DFT results

## Ni3Rh2AgGa4Bi (Cmcm)
DFT-r2SCAN results
conventional cell volume: 643.3 Å³
number of formula units Z: 4
volume per atom: 14.62 Å³

## monoclinic Mg₄Pt₃AuGa₂ intermetallic (C2, #5)
HISS results
unit cell volume: 354.8 Å³
number of atoms in the cell: 20

## monoclinic LiGaS₂ (lithium gallium sulfide) (P2₁, #4)
PET-OMAD-S+D3(BJ) (machine-learned potential) results
volume of the conventional unit cell (16 atoms): 305.5 Å³
volume per atom: 19.10 Å³

## orthorhombic Nb₆Cu₃Ag intermetallic (Amm2, #38)
PET-OMat-S (machine-learned potential) results
conventional cell volume (20 atoms): 331.3 Å³